TlCu4Se3 [P4/mmm]; r²SCAN (remark: metallic, and in good metals electrons carry most of the heat); electronic thermal conductivity by Wiedemann Franz at 300 K: 11 W/(m K); bulk over shear modulus: 2.94; longitudinal sound speed: 3.16 km/s; transverse sound speed: 1.53 km/s; mean sound speed: 1.72 km/s; Debye temperature: 190 K; minimum lattice thermal conductivity: 0.48 W/(m K)
AgPdZr2F11 [C2/m]; r²SCAN; largest spin moment within a sphere: 1.47 μB
Zr3SiO [Cmcm]; PBEsol; density of states within about 0.2 eV of the Fermi level: 0.382 states/eV per atom; shear modulus (Hill average): 90.21 GPa; Young's modulus (Hill average): 229.5 GPa; Poisson's ratio (Hill average): 0.272; longitudinal speed of sound in a polycrystal: 6.621 km/s; transverse speed of sound in a polycrystal: 3.706 km/s
Sn5Se4 [P21/c]; r²SCAN+rVV10; calculated band gap: 0.19 eV
Sc3ZrAl4 [Pmma]; r²SCAN; net magnetic moment: 0.00 μB/atom
PbY2Br2 [R-3m]; r²SCAN+rVV10; energy above hull: 22 meV/atom; cohesive energy: 4.43 eV/atom; density: 5.77 g/cm³; formation energy with spin-orbit coupling: -1.493 eV/atom
Zr3Sb [Pmmn]; PET-MAD-S 1.6 (machine-learned potential); lowest optical phonon at the zone centre (negative if imaginary): -35.43 cm⁻¹
Mn3Zr3S8 [R-3m]; r²SCAN; electrons per atom (filled shells, Mn 3d): 5.3; band centre from the Fermi level (filled shells, Mn 3d): -3.80 eV; electrons per atom (filled shells, Zr 4d): 2.7; electrons per atom (filled shells, S 3p): 4.8; band centre from the Fermi level (filled shells, S 3p): -4.36 eV
Hf3PdPt12 [P4/mmm]; r²SCAN; states at the Fermi level per eV per atom of its element (Hf 5d): 0.20; states at the Fermi level per eV per atom of its element (Pd 4d): 1.17; states at the Fermi level per eV per atom of its element (Pt 5d): 0.61
Ag2Au2Sn [Cm]; HSE06; formation energy: -0.06 eV/atom
SrCaMgSe3 [C2/c]; HSE06 (remark: without LO-TO splitting); highest zone-center phonon frequency: 249 cm-1
Al2PBi [I-42d]; r²SCAN; hole mass (harmonic mean over directions): 0.255 m_e